First-principles data

With DFT (r2SCAN), we obtain for Li₆CuB₄O₁₀ (space group P-1) a rigidity modulus of 35.3 GPa, a modulus of elasticity of 90.1 GPa, a Poisson ratio (ν) of 0.28, a D_calc of 2.58 g/cc, a bulk modulus of 53.6 GPa and a universal elastic anisotropy (AU) of 4.1.
Calculations on CuAu(101) on SnO2(100) (rutile structure) with r2SCAN+rVV10 (remark: this method failed a lab check: a work of adhesion's change between two substrates) yield a work of separation of 1.01 J/m^2, a work of adhesion (limited to the metal's work of cohesion) of 1.01 J/m^2 and a Young's contact angle of 106 deg.
Calculations on a random alloy of FePdMnAl (space group I4mm) with DFT (r2SCAN) yield a heat of formation of -0.4 eV/atom.
Calculations on ZrSSe/PdSe₂ bilayer with r2SCAN+rVV10 with HSE06 band edges yield a CBM of the top layer relative to the bottom layer of -1.137 eV.
Calculations on CsLa(SeO₃)₂ (space group C2/c) with DFT (r2SCAN) yield a 4p orbital population per Se atom (occupied states) of 2.1, a Se 4p-band center vs. VBM (occupied states) of -4.57 eV, a 2p orbital population per O atom (occupied states) of 4.8 and an O 2p-band center vs. VBM (occupied states) of -2.28 eV.
With DFT (r2SCAN), we obtain for Pd2Al13 (space group P-1) a single-crystal elastic constant C45 of -5.8 GPa, a single-crystal elastic constant C46 of -4.7 GPa and a single-crystal elastic constant C56 of 2.4 GPa.
Calculations on Cs₈Ga₅H₁₅ (space group Fd-3) with DFT (r2SCAN) yield a rigidity modulus of 8.2 GPa, a modulus of elasticity of 20.2 GPa, a Poisson ratio (ν) of 0.22, a D_calc of 3.68 g/cc, a bulk modulus of 12.2 GPa and a universal elastic anisotropy (AU) of 0.43.
Calculations on Ba₄SnTe₅ (space group I4) with hybrid DFT (HSE06) yield an electronic dielectric constant of 6.43, an index of refraction of 2.54, a double refraction of 0.065, an optical reflectivity at photon energies below Eg of 0.189 and an electronic dipole polarizability of 63.7 Å³ per formula unit.
Calculations on NaCu7Ti2Se8 (space group F-43m) with hybrid DFT (HSE06) yield a theoretical Eg of 2.1 eV.
With DFT (r2SCAN), we obtain for ZrPdZn₁₁ (space group C2/m) a reflectivity at 450 nm of 52 %, a reflectivity at 550 nm of 55 %, a reflectivity at 633 nm of 58 % and a reflectivity at 650 nm of 59 %.
Experimentally, Li3P (Na3As type, P63/mmc) has a density of 1.43 g/cm³ (298 K). Calculations on Li₃P (space group Fm-3m) with r2SCAN+rVV10 yield a D_calc of 1.66 g/cc, a decomposition energy ΔEd (compound minus competing phases) of 33 meV atom⁻¹ and a cohesive energy of 2.86 eV/atom.
Calculations on BaTiPoO6 (space group P-31c) with r2SCAN shifted to the HSE06 gap yield an E_onset (direct absorption, α = 1/μm) of 3.03 eV, a theoretical absorption onset energy minus bandgap of 0.21 eV, an E_onset (direct absorption, α = 10/μm) of 3.63 eV, a direct absorption coefficient at 589 nm of 0.00 per μm and a theoretical maximum power conversion efficiency of a 0.5 μm thick solar cell from direct absorption of 4.3 %.
With AM05, we obtain for ScMnFeB2 (space group I-4m2) (remark: doubtful: it includes the strain energy of another functional's geometry) a heat of formation of -0.5 eV/atom.
With r2SCAN+SOC, we obtain for SeF (space group P1) a valence-band spin-splitting energy of 180 meV, a conduction-band spin splitting of 9 meV and a CB spin-splitting coefficient α of 0.22 eV Å.
With DFT (r2SCAN), we obtain for La₃Au₃Zn₈ (space group Immm) a reflectivity at 450 nm of 61 %, a reflectivity at 550 nm of 61 %, a reflectivity at 633 nm of 62 % and a reflectivity at 650 nm of 62 %.
Calculations on Sr2FeIrO6 (space group P21/c) with r2SCAN+U yield a total DOS at the Fermi energy calculated with SOC of 0.25 per eV per atom.
Calculations on electrons in S (space group P3₂21) with r2SCAN+SOC yield a thermopower S with 1e+18 carriers/cm³ at 600 K of -665 μV K⁻¹, a thermopower S with 1e+19 carriers/cm³ at 600 K of -467 μV K⁻¹, a thermopower S with 1e+20 carriers/cm³ at 600 K of -271 μV K⁻¹ and a thermopower S with 1e+21 carriers/cm³ at 600 K of -94 μV K⁻¹.
With PET-OMAD-S+D3(BJ) (machine-learned potential), we obtain for Mg₂Hg₃Se₃Te₂ (space group R3m) ((0001) biaxial strain, ε = -3%) a strain energy Es of 12.12 meV atom⁻¹ and a mean in-plane stress σ∥ (positive = tensile) of -2.180 GPa.
Calculations on Nb2Sn (space group I4/mmm) with DFT (r2SCAN) yield a (1/ρ)(dρ/dT) at room temperature of 0.37 % per K, a specific electrical resistance at 77 K of 3.1 μΩ cm, a 300 K resistivity of a 8 nm line along the most conductive of the three axes of 33 μΩ cm, a current-weighted carrier mean free path ℓ (300 K) of 8.3 nm, a Drude relaxation time at room temperature of 14 fs and an electronic heat conductivity λe at room temperature by the Wiedemann–Franz–Lorenz law of 32 W/(m·K).
With DFT (r2SCAN), we obtain for Na₂Ba₆Si₄O₁₅ (space group P2₁/c) a 5p orbital population per Ba atom (occupied states) of 5.9, a Ba 5p-band center vs. VBM (occupied states) of -10.62 eV, a 3p orbital population per Si atom (occupied states) of 0.9, a Si 3p-band center vs. VBM (occupied states) of -3.49 eV, a 2p orbital population per O atom (occupied states) of 5.3 and an O 2p-band center vs. VBM (occupied states) of -1.97 eV.
With r2SCAN+U, we obtain for MnHfSb₂O₈(130) surface (space group Cmmm) (half a layer of Sb termination above 2 O) a γ_surf of 1.0 J/m^2.
Calculations on SrCeBiAuO₆ (space group Pm) with DFT-PBEsol yield a volume per atom of 15 Å3/atom.
Calculations on electrons in BaBi₂O₆ (space group P-31m) with r2SCAN+SOC yield a peak thermoelectric power factor per relaxation time at room temperature of 2.8 ×10¹⁰ W/(m K² s), a peak thermoelectric power factor per relaxation time at 600 K of 7.6 ×10¹⁰ W/(m K² s) and a peak thermoelectric power factor per relaxation time at 900 K of 13 ×10¹⁰ W/(m K² s).
With DFT-PBEsol, we obtain for LaCuGa2 (space group R-3m) a min. optical phonon freq. at Γ (imag. as negative) of 94.37 cm^-1.
Calculations on BiRhO3 (space group Cmcm) with DFT (r2SCAN) yield a 6s orbital population per Bi atom (occupied states) of 1.8, a Bi 6s-band center vs. VBM (occupied states) of -9.46 eV, a 6p orbital population per Bi atom (occupied states) of 1.3, a Bi 6p-band center vs. VBM (occupied states) of -5.06 eV, a 4d orbital population per Rh atom (occupied states) of 7.3 and a Rh 4d-band center vs. VBM (occupied states) of -2.63 eV.
Calculations on ZrTa₅C₂ (space group P4/mmm) with DFT (r2SCAN) yield a D_calc of 13.51 g/cc, a decomposition energy ΔEd (compound minus competing phases) of 174 meV atom⁻¹, a cohesive energy of 7.95 eV/atom and a density of states at the Fermi energy of 0.55 per eV per atom.
Calculations on a Hᵢ center in Li₆NBr₃ (space group Ibca) with r2SCAN with HSE06 band edges yield a (−/+) CTL above the VBM of 2.52 eV and a (−/+) CTL below the CBM of 0.97 eV.
With DFT-PBEsol, we obtain for MnFe₅Ni₄(110) surface (space group P4mm) (film 3.4 angstroms in thickness) a magnetization M of 2.1 Bohr magnetons per atom.
Calculations on Ba₃TeSe₂ (space group P-3m1) (at a temperature of 300 K) with r2SCAN+rVV10 yield a lattice thermal conductivity of 5.4 W/(m·K), an isotopically pure lattice thermal conductivity of 5.5 W/(m·K), a lattice thermal conductivity at a grain size of 100 nm of 3.8 W/(m·K), a lattice thermal diffusivity of 5.1 mm²/s, a constant-volume heat capacity of 1.06 MJ/(m³ K) and a heat-capacity-weighted anharmonic phonon linewidth as a percentage of frequency of 0.97.
Calculations on BaCdSbF (space group P4/nmm) with hybrid DFT (HSE06) yield an electronic dielectric constant of 7.82, an index of refraction of 2.80, a double refraction of 0.682, an optical reflectivity at photon energies below Eg of 0.224 and an electronic dipole polarizability of 16.9 Å³ per formula unit.
With r2SCAN+U, we obtain for Cu₂NiO₂ (space group C2/c) (at a temperature of 300 K) a median heat-carrier speed in the least thermally conductive direction of 1.2 km s⁻¹ and a median heat-carrier lifetime in the least thermally conductive direction of 7.4 ps.
With DFT (r2SCAN), we obtain for Hf₃Ni₄Bi₂Sb₂ (space group I-42m) (at a temperature of 300 K) a lattice contribution to the thermal conductivity parallel to a of 7.8 W/(m·K), a b-axis lattice thermal conductivity of 7.8 W/(m·K) and a phonon thermal conductivity parallel to c of 7.6 W/(m·K).